Mg2CdO3 in Cmcm was studied in PET-OMat-S (machine-learned potential), where its cell volume equals 269.0 Å³, its number of atoms in the cell equals 24 and its volume per atom equals 11.21 Å³. orthorhombic Fe-Pd compound FePd5 in No. 65 was studied in PET-OMat-S (machine-learned potential), where its cell volume equals 178.5 Å³ and its number of formula units Z equals 2. monoclinic Rb2Cu9S6 (rubidium copper sulfide) in No. 5 was studied in DFT (r2SCAN), where its conventional cell volume equals 596.0 Å³, its number of formula units Z equals 2 and its volume per atom equals 17.53 Å³. monoclinic YAgSe2 (yttrium silver selenide) in No. 12 was studied in DFT (r2SCAN), where its unit-cell volume equals 419.9 Å³ and its number of atoms in the cell equals 16. Within DFT (r2SCAN), orthorhombic GaGe (gallium germanide) in No. 44 is found to have a unit cell volume (4 atoms) of 85.56 Å³. Within PBE+rVV10L, Cu is found to have a unit cell volume (4 atoms) of 47.24 Å³. cubic SrSnNbTiO6 in No. 216 was studied in CHGNet 0.3.0 (machine-learned potential), where its unit cell volume (40 atoms) equals 520.5 Å³. Within DFT (r2SCAN), monoclinic Ga3AlSb2As2 in No. 6 is found to have a conventional cell volume of 206.1 Å³, a number of atoms in the cell of 8 and a volume per atom of 25.76 Å³. tetragonal Nb3Te2 (niobium telluride) in No. 139 was studied in optB86b-vdW, where its unit-cell volume equals 224.0 Å³ and its number of formula units Z equals 2. Within rVV10, triclinic Sc2Cl2I3Br in No. 1 is found to have a cell volume V of 271.8 Å³ and a number of formula units Z of 1. Within SevenNet-l3i5 (machine-learned potential), rhombohedral Hg2SeTe in No. 160 is found to have a unit cell volume (hexagonal axes) of 407.5 Å³, a number of formula units Z of 3 and a volume per atom of 33.96 Å³. Within GFN1-xTB (tight binding), monoclinic ordered In0.5Ga1.5O3 in No. 8 is found to have a volume of the unit cell of 237.1 Å³, a number of atoms in the cell of 20 and a volume per atom of 11.85 Å³. orthorhombic Sr2ZnSb2 (strontium zinc antimonide) in No. 36 was studied in vdW-DF-cx, where its volume of the unit cell equals 629.1 Å³, its number of atoms in the cell equals 20 and its volume per atom equals 31.45 Å³. Within PET-OMat-S (machine-learned potential), monoclinic PbCd2Sn2Te5 (lead cadmium tin telluride) in No. 8 is found to have a unit cell volume (20 atoms) of 636.7 Å³. tetragonal Hf-Co-Ni compound Hf2CoNi9 in No. 123 was studied in DFT (r2SCAN), where its unit cell volume equals 143.8 Å³, its number of formula units Z equals 1 and its volume per atom equals 11.98 Å³. Within DFT (r2SCAN), tetragonal LaIn(AsO4)2 in No. 82 is found to have a unit cell volume of 291.1 Å³, a number of atoms in the cell of 24 and a volume per atom of 12.13 Å³. Within PET-OMat-S (machine-learned potential), tetragonal Hf3Ti2N5 (hafnium titanium nitride) in No. 139 is found to have a cell volume V of 219.6 Å³ and a number of formula units Z of 2. Within DFT (PBEsol), orthorhombic Co-Pd compound Co4Pd3 in No. 71 is found to have a unit cell volume (14 atoms) of 173.4 Å³. Ta2MoWC2 in P3m1 was studied in MS-B86bl, where its unit cell volume equals 78.47 Å³ and its number of formula units Z equals 1. Within DFT (LDA), WSTe in P-6m2 is found to have a conventional cell volume (6 atoms) of 122.1 Å³. MoWIn2O8 in P-1 was studied in SevenNet-0 (machine-learned potential), where its volume of the conventional unit cell equals 152.7 Å³, its number of formula units Z equals 1 and its volume per atom equals 12.72 Å³. perovskite-type RbNbO3 in No. 38 was studied in DFT (r2SCAN), where its volume of the conventional unit cell (10 atoms) equals 138.0 Å³. Within DFT (r2SCAN), Ca2PdZrO6 in P4/mmm is found to have a volume of the conventional unit cell (10 atoms) of 119.6 Å³. hexagonal CoSe (cobalt selenide) in No. 194 was studied in DFT (PBEsol), where its unit cell volume equals 55.99 Å³ and its number of atoms in the cell equals 4.